Calculated properties

Compound & Space group & Method & Result \\
\hline
LaSrNS & R3m & DFT-PBEsol & unit cell volume (hexagonal axes) 262.0 Å³; number of formula units Z 3 \\
OsCeSi$_{3}$ & I4mm & DFT-PBEsol & cell volume V (Z = 2) 172.3 Å³; volume per atom 17.23 Å³ \\
Al$_{3}$Pd$_{4}$MgCa$_{2}$ & P$\bar{4}$m2 & DFT-PBEsol & volume of the conventional unit cell 190.7 Å³; number of atoms in the cell 10 \\
Mo$_{2}$Bi$_{3}$SbO$_{12}$ & P1 & DFT (r2SCAN) & unit cell volume 251.8 Å³; number of atoms in the cell 18 \\
Heusler AlRu$_{2}$Ti & Fm$\bar{3}$m & PET-OMat-S (machine-learned potential) & unit-cell volume 225.7 Å³; number of atoms in the cell 16 \\
rock-salt barium monoselenide & Fm$\bar{3}$m & revTPSS & volume of the conventional unit cell (8 atoms) 292.0 Å³ \\
SnZrRa$_{2}$O$_{6}$ & Fm$\bar{3}$m & MS0 & unit-cell volume 596.1 Å³; number of formula units Z 4; volume per atom 14.90 Å³ \\
TaSm$_{3}$O$_{7}$ & C222$_{1}$ & DFT (r2SCAN) & unit-cell volume (Z = 4) 621.7 Å³ \\